Task: estimate the r2SCAN+SOC result for ordered K0.75Na0.25H (Cmmm, #65).
Answer: valence spin splitting 0.00 meV, valence spin splitting coefficient α 0.00 eV Å, conduction spin splitting 0.00 meV and conduction spin splitting coefficient α 0.00 eV Å

Task: estimate the r2SCAN+SOC result for Ba2CeCdS5 (barium cerium cadmium sulfide) (Cmc2_1, #36).
Answer: valence spin splitting 0.00 meV and conduction spin splitting 2 meV

Q: What does r2SCAN+SOC give for Ca2InAlS5 (Cmc21)?
A: The valence spin splitting is 5 meV and the conduction spin splitting is 1 meV.

Q: What does r2SCAN+SOC give for Cs4RbKSb2 (cesium rubidium potassium antimonide) (P-6m2, #187)?
A: The valence spin splitting is 5 meV, the valence spin splitting coefficient α is 0.12 eV Å and the conduction spin splitting is 0.00 meV.

Task: estimate the r2SCAN+SOC result for Li2Cu2HfS4 (lithium copper hafnium sulfide) (C2/m, #12).
Answer: valence spin splitting 0.00 meV, valence spin splitting coefficient α 0.00 eV Å, conduction spin splitting 0.00 meV and conduction spin splitting coefficient α 0.00 eV Å

Task: estimate the r2SCAN+SOC result for Sr3Ce2ZrAs6 (strontium cerium zirconium arsenide) (C2/m, #12).
Answer: valence spin splitting 0.00 meV, valence spin splitting coefficient α 0.00 eV Å, conduction spin splitting 0.00 meV and conduction spin splitting coefficient α 0.00 eV Å

Task: estimate the r2SCAN+SOC result for Tl2YAcS4 (thallium yttrium actinium sulfide) (P2/m, #10).
Answer: valence spin splitting 0.00 meV, valence spin splitting coefficient α 0.00 eV Å, conduction spin splitting 0.00 meV and conduction spin splitting coefficient α 0.00 eV Å

Q: What does r2SCAN+SOC give for C9H7FeO4 (P-1, #2)?
A: The valence spin splitting is 0.00 meV, the valence spin splitting coefficient α is 0.00 eV Å, the conduction spin splitting is 0.00 meV and the conduction spin splitting coefficient α is 0.00 eV Å.

Q: What does r2SCAN+SOC give for Tl2Cu2S3 (Pnma)?
A: The valence spin splitting is 0.00 meV, the valence spin splitting coefficient α is 0.00 eV Å, the conduction spin splitting is 0.00 meV and the conduction spin splitting coefficient α is 0.00 eV Å.

Task: estimate the r2SCAN+SOC result for K2RaTa2O7 (potassium radium tantalum oxide) (I4/mmm, #139).
Answer: valence spin splitting 0.00 meV, valence spin splitting coefficient α 0.00 eV Å, conduction spin splitting 0.00 meV and conduction spin splitting coefficient α 0.00 eV Å

Q: What does r2SCAN+SOC give for AcGaZrO5 (actinium gallium zirconium oxide) (C2/c, #15)?
A: The valence spin splitting is 0.00 meV, the valence spin splitting coefficient α is 0.00 eV Å, the conduction spin splitting is 0.00 meV and the conduction spin splitting coefficient α is 0.00 eV Å.

Task: estimate the r2SCAN+SOC result for pyrochlore yttrium zirconate.
Answer: valence spin splitting 0.00 meV, valence spin splitting coefficient α 0.00 eV Å, conduction spin splitting 0.00 meV and conduction spin splitting coefficient α 0.00 eV Å

Task: estimate the r2SCAN+SOC result for CsKMgF4 (cesium potassium magnesium fluoride) (I4mm, #107).
Answer: valence spin splitting 0.00 meV, conduction spin splitting 0.00 meV and conduction spin splitting coefficient α 0.07 eV Å

Task: estimate the r2SCAN+SOC result for CeBr2Cl2 (P2/c, #13).
Answer: valence spin splitting 0.00 meV, valence spin splitting coefficient α 0.00 eV Å, conduction spin splitting 0.00 meV and conduction spin splitting coefficient α 0.00 eV Å

Task: estimate the r2SCAN+SOC result for Y2MgGeO6 (R-3).
Answer: valence spin splitting 0.00 meV, valence spin splitting coefficient α 0.00 eV Å, conduction spin splitting 0.00 meV and conduction spin splitting coefficient α 0.00 eV Å

Task: estimate the r2SCAN+SOC result for Cs3PaS8 (cesium protactinium sulfide) (I-42m, #121).
Answer: valence spin splitting 0.00 meV, conduction spin splitting 11 meV and conduction spin splitting coefficient α 0.06 eV Å

Task: estimate the r2SCAN+SOC result for C16H9N3O2 (Cc).
Answer: valence spin splitting 0.00 meV and conduction spin splitting 0.00 meV

Task: estimate the r2SCAN+SOC result for C8H10BLiO10 (P-1).
Answer: valence spin splitting 0.00 meV, valence spin splitting coefficient α 0.00 eV Å, conduction spin splitting 0.00 meV and conduction spin splitting coefficient α 0.00 eV Å

Q: What does r2SCAN+SOC give for Na2BiScO4 (P2/m)?
A: The valence spin splitting is 0.00 meV, the valence spin splitting coefficient α is 0.00 eV Å, the conduction spin splitting is 0.00 meV and the conduction spin splitting coefficient α is 0.00 eV Å.

Q: What does r2SCAN+SOC give for KAcSiS4 (P2_1/m, #11)?
A: The valence spin splitting is 0.00 meV, the valence spin splitting coefficient α is 0.00 eV Å, the conduction spin splitting is 0.00 meV and the conduction spin splitting coefficient α is 0.00 eV Å.

Q: What does r2SCAN+SOC give for Sr3USc2P6 (strontium uranium scandium phosphide) (C2/m, #12)?
A: The valence spin splitting is 0.00 meV, the valence spin splitting coefficient α is 0.00 eV Å, the conduction spin splitting is 0.00 meV and the conduction spin splitting coefficient α is 0.00 eV Å.

Q: What does r2SCAN+SOC give for Ca2NbN3 (calcium niobium nitride) (Cmc2_1, #36)?
A: The valence spin splitting is 6 meV and the conduction spin splitting is 76 meV.

Q: What does r2SCAN+SOC give for RbAlSi3O8 (P-1, #2)?
A: The valence spin splitting is 0.00 meV, the valence spin splitting coefficient α is 0.00 eV Å, the conduction spin splitting is 0.00 meV and the conduction spin splitting coefficient α is 0.00 eV Å.

Task: estimate the r2SCAN+SOC result for potassium nonahydridorhenate (P-62m, #189).
Answer: valence spin splitting 0.00 meV and conduction spin splitting 3 meV